We ran MACE-MPA-0+D3(BJ) (machine-learned potential) on ordered GaTe0.5Se0.5 [R3m] and found that its unit-cell volume (hexagonal axes) is 323.5 Å³, its number of atoms in the cell is 12 and its volume per atom is 26.95 Å³. We ran PET-OMat-S (machine-learned potential) on LiScO2 [I41/amd] and found that its unit-cell volume is 166.3 Å³ and its number of formula units Z is 4. When FeCoB2 [Amm2] is calculated with SevenNet-0 (machine-learned potential), the unit-cell volume (Z = 2) is 62.88 Å³ and the volume per atom is 7.860 Å³. We ran PBEsol on SnSi5 [P3m1] and found that its unit-cell volume (6 atoms) is 133.1 Å³ and its volume per atom is 22.19 Å³.